First-principles data

Formula & Symmetry & Functional & Unit cell volume [Å³] & Number of atoms in the cell \\
\hline
TaOsIr & Cmcm & DFT-r2SCAN & 182.8 & 12 \\